{"compound": "Al2S3", "space_group": "Imm2", "method": "SevenNet-l3i5 (machine-learned potential)", "unit-cell volume [Å³]": 223.5, "number of formula units Z": 2, "volume per atom [Å³]": 22.35}
{"compound": "NbCrGe", "space_group": "P-62m", "method": "r2SCAN meta-GGA", "conventional cell volume [Å³]": 139.8, "number of formula units Z": 3}
{"compound": "diamond cubic Si", "space_group": "Fd-3m", "method": "HSE06 hybrid DFT", "volume of the unit cell [Å³]": 161.0, "number of atoms in the cell": 8}
{"compound": "P2-NaCoO2", "space_group": "P63/mmc", "method": "r2SCAN meta-GGA", "cell volume (8 atoms) [Å³]": 74.64}
{"compound": "AlB2-type LuB2", "method": "DFT (PBE)", "unit cell volume (3 atoms) [Å³]": 33.62, "volume per atom [Å³]": 11.21}
{"compound": "monoclinic Y4SbP2Se", "space_group": "P2/m", "method": "DFT (PBEsol)", "conventional cell volume (8 atoms) [Å³]": 191.0}
{"compound": "tetragonal Pd2ScSi2", "space_group": "I4/mmm", "method": "r2SCAN meta-GGA", "unit-cell volume (10 atoms) [Å³]": 160.0}
{"compound": "Sc5RuN6", "space_group": "P-3m1", "method": "PET-OMat-S (machine-learned potential)", "cell volume V [Å³]": 133.8, "number of atoms in the cell": 12}
{"compound": "A15 AuV3", "method": "OFR2", "cell volume (8 atoms) [Å³]": 111.9}
{"compound": "orthorhombic PbNa2O2", "space_group": "Pbcn", "method": "r²SCAN+rVV10", "unit cell volume (40 atoms) [Å³]": 673.6, "volume per atom [Å³]": 16.84}
{"compound": "tetragonal Bi3LaO6", "space_group": "I-42m", "method": "r²SCAN+rVV10", "unit cell volume (Z = 8) [Å³]": 1418}
{"compound": "SrGeS2", "space_group": "P4/mmm", "method": "r2SCAN meta-GGA", "cell volume V [Å³]": 96.46, "number of atoms in the cell": 4}
{"compound": "monoclinic Sc5Ca2O9", "space_group": "C2/m", "method": "DFT (PBE)", "unit-cell volume [Å³]": 384.6, "number of formula units Z": 2}
{"compound": "trigonal Ir2HoP2", "space_group": "P-3m1", "method": "r2SCAN meta-GGA", "cell volume V (5 atoms) [Å³]": 85.15}
{"compound": "hexagonal ZrCl2", "space_group": "P63/mmc", "method": "optB86b-vdW", "unit cell volume [Å³]": 128.0, "number of formula units Z": 2}
{"compound": "tetragonal CuAuPd6", "space_group": "P4/mmm", "method": "PET-MAD-S 1.6 (machine-learned potential)", "volume of the conventional unit cell (Z = 1) [Å³]": 119.2, "volume per atom [Å³]": 14.90}